With PBE, we obtain for ZnI₃Br (Fddd) a total spin moment per formula unit of 0.00 μB.
With r²SCAN, we obtain for RhZnH (P4/mmm) a total spin moment per formula unit of 0.00 μB.
With r²SCAN, we obtain for Sc3BeB3S (P3m1) a total spin moment per formula unit of 0.00 μB.
With r²SCAN, we obtain for Nb2GeC MAX phase (P63/mmc) a total spin moment per formula unit of 0.00 μB.
With r²SCAN, we obtain for Ti₂Zn₃Sn (I4/mmm) a total spin moment per formula unit of 0.00 μB.
Calculations on Zr₂CuPdAl₂ (C2/m) with PBEsol (remark: doubtful: two programs disagree under PBEsol; another spin order may be lower) yield a total spin moment per formula unit of 0.82 μB.
With r²SCAN, we obtain for Ca₂ZrCu₄ (R3̄m) a total spin moment per formula unit of 0.00 μB.
With HSE06, we obtain for LiZr₂Te₂S (R3̄m) a total spin moment per formula unit of 0.00 μB.
With r²SCAN, we obtain for Mg3Se8 (R-3) a total spin moment per formula unit of 0.00 μB.
Calculations on TaRhB (Pnma) with r²SCAN yield a total spin moment per formula unit of 0.00 μB.
Calculations on Pd₈Be (Fm3̄m) with r²SCAN yield a total spin moment per formula unit of 0.00 μB.
With r²SCAN, we obtain for K₅Cu₇P₄ (P3̄m1) a total spin moment per formula unit of 0.00 μB.
With r²SCAN, we obtain for ScBrO₂ (R3̄m) a total spin moment per formula unit of 0.00 μB.
Calculations on CuH₄P₂O₆ (P2₁/c) with r²SCAN yield a total spin moment per formula unit of 0.00 μB.
Calculations on EuCa₂Zn₂ (Cmmm) with PBEsol (remark: another spin order may be lower) yield a total spin moment per formula unit of 7.54 μB.
Calculations on Ti₂CrB₆ (P6/mmm) with r²SCAN yield a total spin moment per formula unit of 2.02 μB.
With r²SCAN, we obtain for La₃NiAl₃Ge₂ (P6̄2m) a total spin moment per formula unit of 0.00 μB.
Calculations on Ti₂FeRh₅B₂ (P4/mbm) with r²SCAN (remark: the magnetic order is undecided) yield a total spin moment per formula unit of 3.73 μB.
Calculations on Hf2Ti5Al13 (Pmmm) with r²SCAN yield a total spin moment per formula unit of 0.00 μB.
Calculations on WRhCo2 (P4/mmm) with r²SCAN (remark: another spin order may be lower) yield a total spin moment per formula unit of 1.02 μB.
With revTPSS, we obtain for V3SnO8 (P2) a total spin moment per formula unit of 3.0 μB.
With r²SCAN+rVV10, we obtain for MgZnGa2Al2Te2Se6 (P3m1) a total spin moment per formula unit of 0.00 μB.
Calculations on ZrSeCl2 (Pnma) with r²SCAN yield a total spin moment per formula unit of 0.00 μB.
With HSE06, we obtain for IrCoGa₂ (P4/mmm) (remark: other calculations of this phase find no net moment) a total spin moment per formula unit of 0.99 μB.